HfGa2 (Imma) by r²SCAN → magnitude of the Ga quadrupole coupling constant 24.6 MHz, highest Ga NQR frequency 12.3 MHz